Calculated properties

PBEsol predicts that BaGaAlSe4 (space group P4/nbm) has a relative permittivity εr (electronic contribution, averaged over directions) of 5.998 and a directionally averaged long-wavelength refractive index of 2.449.

SOGGA predicts that AlSiS3 (space group P-31m, trigonal) has a relative permittivity εr (electronic contribution, averaged over directions) of 6.255, a directionally averaged long-wavelength refractive index of 2.501 and an optical anisotropy Δn (ne − no) of -0.671.

r2SCAN+D3(BJ)-ATM predicts that CsAuF4 (space group Immm, orthorhombic) has a relative permittivity εr (electronic contribution, averaged over directions) of 2.545 and a directionally averaged long-wavelength refractive index of 1.595.

r2SCAN+D3(BJ) gives ZnCdSn3O8 (space group Cm, monoclinic) a relative permittivity εr (electronic contribution, averaged over directions) of 3.940 and a directionally averaged long-wavelength refractive index of 1.985.

PBEsol predicts that RbSnInBr5Cl (space group P1, triclinic) has a relative permittivity εr (electronic contribution, averaged over directions) of 3.499 and a directionally averaged long-wavelength refractive index of 1.871.

PBEsol gives ordered Cd0.5Mg0.5S0.5Se0.5 (space group R3m, rhombohedral) (+1.5% biaxial strain in the (0001) plane) (remark: doubtful) a relative permittivity εr (electronic contribution, averaged over directions) of 5.674 and a directionally averaged long-wavelength refractive index of 2.382.

r2SCAN predicts that Zn2Si2Sb3As (space group C2) (remark: doubtful) has a relative permittivity εr (electronic contribution, averaged over directions) of 13.80 and a directionally averaged long-wavelength refractive index of 3.716.

PBEsol gives YAgSe2 (space group P-421m) (remark: doubtful) a relative permittivity εr (electronic contribution, averaged over directions) of 9.606 and a directionally averaged long-wavelength refractive index of 3.099.